First-principles data

Lu2GeO5 (Pnnm) by HSE06, on the structure from r2SCANh, of the electrons alone, at long wavelengths -> refractive index in HSE06 1.713, birefringence in HSE06 0.042